DFT results

| formula | space group | theory | result |
|---|---|---|---|
| YRu$_{2}$GeAs | No. 107 | DFT-PBEsol | volume of the conventional unit cell (Z = 2) 171.8 Å³ |
| Sc4SeTe5 | Imm2 | DFT-PBEsol | volume of the conventional unit cell 529.8 Å³; number of formula units Z 2 |
| HfZrNb$_{2}$O$_{8}$ | No. 25 | DFT-PBE | volume of the conventional unit cell 133.0 Å³; number of atoms in the cell 12; volume per atom 11.08 Å³ |
| BeSO4 | Pc | PBE0 | volume of the conventional unit cell (Z = 2) 142.9 Å³ |
| NaYSe$_{2}$ | No. 166 | DFT-PBE | volume of the conventional unit cell (hexagonal axes) 314.7 Å³; number of formula units Z 3 |
| SbO$_{2}$H$_{5}$Cl$_{6}$ | No. 15 | r2SCAN+D4 | volume of the conventional unit cell 974.4 Å³; number of formula units Z 4; volume per atom 17.40 Å³ |
| FeCoPtNi | No. 47 | PET-OMat-S (machine-learned potential) | volume of the conventional unit cell 49.57 Å³; number of atoms in the cell 4 |
| AlGeSe | No. 166 | optB86b-vdW | volume of the conventional unit cell (hexagonal axes, 18 atoms) 441.4 Å³ |